DFT results

Ga3NPAs [Imm2, No. 44] by r²SCAN => min. optical phonon freq. at Γ (imag. as negative) 81.84 cm⁻¹, directionally averaged linear coefficient of thermal expansion (CTE) at room temperature 5.978 10⁻⁶/K, average Grüneisen parameter at room temperature 0.901, heat capacity at constant pressure (300 K) 130.02 J/(mol K), entropy at 298.15 K 155.52 J/(mol K)
TiRhCoCd [F-43m, No. 216] by PBEsol+DMFT => electronic specific-heat coefficient γ 2.604 mJ/(mol K²)
Ir3Co4Rh [P4mm], at 6 GPa by PBEsol+DMFT => electronic specific-heat coefficient γ 108.64 mJ/(mol K²)
Zr4CAs2N [P-3m1] by r²SCAN => E_above_hull 92 meV/atom, cohesive energy per atom 6.45 eV atom⁻¹, electronic density of states at the Fermi level N(EF) 0.37 per eV per atom, band value of the electronic specific heat coefficient 6.96 mJ/(mol K²), crystal density 6.94 g cm⁻³